Calculated properties

formula, space group, theory, result
Ag₃AuLa₃, Imm2, MACE-MPA-0 (machine-learned potential), volume of the unit cell 381.0 Å³; number of formula units Z 2
CsV2F6, Fd-3m, DFT-PBE, volume of the unit cell 1190 Å³; number of formula units Z 8
Zn3SeS2, P3m1, DFT-r2SCAN, volume of the unit cell 123.6 Å³; number of atoms in the cell 6; volume per atom 20.60 Å³
PuRb₃Sb₂Te₆, C2/m, r2SCAN+rVV10, volume of the unit cell (24 atoms) 901.0 Å³
NbTaCN, Pmma, DFT-r2SCAN, volume of the unit cell 86.87 Å³; number of atoms in the cell 8; volume per atom 10.86 Å³
hafnium germanate (HfGeO₄), P2₁/m, DFT-PBE, volume of the unit cell (12 atoms) 140.9 Å³; volume per atom 11.74 Å³
AcSbTe, I4/mmm, DFT-r2SCAN, volume of the unit cell 411.8 Å³; number of formula units Z 4
AuCuK₂Cl₆, P2₁/c, r2SCAN+rVV10, volume of the unit cell 499.8 Å³; number of formula units Z 2